First-principles data

Ag<sub>3</sub>TaTe<sub>4</sub> (P-43m)
functional: r2SCAN+rVV10
distance between the nearest tantalum and tellurium atoms: 2.70 Å
distance between the nearest silver and tellurium atoms: 2.73 Å

Br<sub>2</sub>GeSc<sub>2</sub> (R-3m)
functional: r2SCAN+rVV10
distance between the nearest scandium and germanium atoms: 2.69 Å
distance between the nearest scandium and bromine atoms: 2.79 Å

Hf2IrAl3 (P63/mmc)
functional: DFT-r2SCAN
distance between the nearest iridium and aluminum atoms: 2.59 Å
distance between the nearest hafnium and aluminum atoms: 3.02 Å

V2MnPd8 (C2/m)
functional: DFT-r2SCAN
distance between the nearest vanadium and palladium atoms: 2.64 Å
distance between the nearest manganese and palladium atoms: 2.70 Å

Cu<sub>2</sub>Mg<sub>2</sub>Zn (C2/c)
functional: DFT-r2SCAN
distance between the nearest copper and zinc atoms: 2.41 Å
distance between the nearest magnesium and copper atoms: 2.72 Å

Cl<sub>6</sub>InMgTl (P-31c)
functional: r2SCAN+rVV10
distance between the nearest magnesium and chlorine atoms: 2.50 Å
distance between the nearest indium and chlorine atoms: 2.53 Å
distance between the nearest thallium and chlorine atoms: 3.16 Å

beta-BaO<sub>8</sub>P<sub>2</sub>Zr
functional: DFT-r2SCAN
distance between the nearest phosphorus and oxygen atoms: 1.50 Å
distance between the nearest zirconium and oxygen atoms: 2.07 Å
distance between the nearest barium and oxygen atoms: 2.94 Å

BiInS<sub>2</sub> (P2<sub>1</sub>/m)
functional: r2SCAN+rVV10
distance between the nearest indium and sulfur atoms: 2.61 Å
distance between the nearest bismuth and sulfur atoms: 2.62 Å

CoF<sub>2</sub>Hg (R-3m)
functional: r2SCAN+U+rVV10
distance between the nearest cobalt and fluorine atoms: 2.05 Å
distance between the nearest mercury and fluorine atoms: 3.08 Å

Cd<sub>2</sub>Na<sub>2</sub>O<sub>3</sub> (P2<sub>1</sub>/c)
functional: DFT-r2SCAN
distance between the nearest cadmium and oxygen atoms: 2.18 Å
distance between the nearest sodium and oxygen atoms: 2.30 Å

La<sub>2</sub>NbO<sub>5</sub> (I4/m)
functional: DFT-r2SCAN
distance between the nearest niobium and oxygen atoms: 1.93 Å
distance between the nearest lanthanum and oxygen atoms: 2.42 Å

Sr2BiMnSe5 (Cmc21)
functional: r2SCAN+rVV10
distance between the nearest manganese and selenium atoms: 2.39 Å
distance between the nearest bismuth and selenium atoms: 2.73 Å
distance between the nearest strontium and selenium atoms: 3.12 Å

AgLaZn<sub>2</sub> (F-43m)
functional: DFT-r2SCAN
distance between the nearest silver and zinc atoms: 3.01 Å
distance between the nearest lanthanum and silver atoms: 3.01 Å
distance between the nearest lanthanum and zinc atoms: 3.01 Å

C<sub>10</sub>H<sub>10</sub>N<sub>4</sub>O<sub>2</sub>S<sub>2</sub> (P-1)
functional: r2SCAN+rVV10
distance between the nearest hydrogen and oxygen atoms: 0.99 Å
distance between the nearest carbon and hydrogen atoms: 1.08 Å
distance between the nearest carbon and oxygen atoms: 1.21 Å
nearest-neighbour spacing d(N–N): 1.28 Å
distance between the nearest carbon and nitrogen atoms: 1.33 Å
nearest-neighbour spacing d(C–C): 1.38 Å

AuBi<sub>4</sub>Rh<sub>3</sub>Sr<sub>2</sub> (P-4m2)
functional: r2SCAN+rVV10
distance between the nearest rhodium and bismuth atoms: 2.64 Å
distance between the nearest gold and bismuth atoms: 2.79 Å
distance between the nearest strontium and rhodium atoms: 3.54 Å

Cl<sub>6</sub>Cs<sub>2</sub>K<sub>3</sub>Tl (C2/m)
functional: r2SCAN+rVV10
distance between the nearest potassium and chlorine atoms: 3.09 Å
distance between the nearest thallium and chlorine atoms: 3.27 Å
distance between the nearest cesium and chlorine atoms: 3.36 Å

AsPSiZn (Cc)
functional: DFT-r2SCAN
distance between the nearest silicon and phosphorus atoms: 2.26 Å
distance between the nearest silicon and arsenic atoms: 2.35 Å
distance between the nearest zinc and phosphorus atoms: 2.36 Å

perovskite CuF<sub>3</sub>K (I4/mcm)
functional: DFT-r2SCAN
distance between the nearest copper and fluorine atoms: 1.88 Å
distance between the nearest potassium and fluorine atoms: 2.84 Å

PSe<sub>5</sub>Y<sub>6</sub> (C2/m)
functional: DFT-r2SCAN
distance between the nearest yttrium and phosphorus atoms: 2.71 Å
distance between the nearest yttrium and selenium atoms: 2.88 Å

K<sub>3</sub>NaO<sub>8</sub>Te<sub>2</sub> (P-3m1)
functional: DFT-r2SCAN
distance between the nearest tellurium and oxygen atoms: 1.81 Å
distance between the nearest sodium and oxygen atoms: 2.37 Å
distance between the nearest potassium and oxygen atoms: 2.51 Å

CoNi<sub>9</sub>Sb<sub>2</sub> (P4/mmm)
functional: DFT-r2SCAN
distance between the nearest cobalt and nickel atoms: 2.46 Å
nearest-neighbour spacing d(Ni–Ni): 2.46 Å
distance between the nearest nickel and antimony atoms: 2.58 Å

Al<sub>2</sub>CaPd<sub>2</sub> (I4/mmm)
functional: DFT-r2SCAN
distance between the nearest palladium and aluminum atoms: 2.51 Å
distance between the nearest calcium and palladium atoms: 3.20 Å

HfP<sub>2</sub>Se<sub>6</sub> (Fdd2)
functional: r2SCAN+rVV10
distance between the nearest phosphorus and selenium atoms: 2.18 Å
distance between the nearest hafnium and selenium atoms: 2.67 Å

Ir<sub>3</sub>Rh<sub>13</sub> (Amm2)
functional: DFT-r2SCAN
distance between the nearest rhodium and iridium atoms: 2.66 Å
nearest-neighbour spacing d(Rh–Rh): 2.68 Å

Ag<sub>2</sub>In<sub>2</sub>La (I4/mmm)
functional: DFT-r2SCAN
distance between the nearest silver and indium atoms: 2.74 Å
distance between the nearest lanthanum and indium atoms: 3.60 Å

ClPSe (C2/m)
functional: r2SCAN+rVV10
distance between the nearest phosphorus and chlorine atoms: 2.07 Å
distance between the nearest phosphorus and selenium atoms: 2.30 Å

C<sub>17</sub>H<sub>17</sub>ClIN<sub>3</sub>O (Cc)
functional: r2SCAN+rVV10
distance between the nearest hydrogen and iodine atoms: 2.78 Å

Ca<sub>4</sub>O<sub>19</sub>Ta<sub>6</sub> (I23)
functional: DFT-r2SCAN
distance between the nearest tantalum and oxygen atoms: 1.95 Å
distance between the nearest calcium and oxygen atoms: 2.26 Å

Cl<sub>8</sub>H<sub>2</sub>TaTl (P-1)
functional: r2SCAN+rVV10
distance between the nearest hydrogen and chlorine atoms: 1.31 Å
distance between the nearest tantalum and chlorine atoms: 2.35 Å
distance between the nearest thallium and chlorine atoms: 3.15 Å

La2YGaO (P4/mmm)
functional: DFT-r2SCAN
distance between the nearest yttrium and oxygen atoms: 2.35 Å
distance between the nearest lanthanum and oxygen atoms: 2.52 Å
distance between the nearest lanthanum and gallium atoms: 3.44 Å

O<sub>6</sub>PmSbTi (P-31c)
functional: DFT-r2SCAN
distance between the nearest titanium and oxygen atoms: 1.97 Å
distance between the nearest antimony and oxygen atoms: 1.98 Å
distance between the nearest promethium and oxygen atoms: 2.39 Å

Ag<sub>2</sub>Br<sub>6</sub>PbSr (R-3)
functional: r2SCAN+rVV10
distance between the nearest silver and bromine atoms: 2.85 Å
distance between the nearest lead and bromine atoms: 3.01 Å
distance between the nearest strontium and bromine atoms: 3.03 Å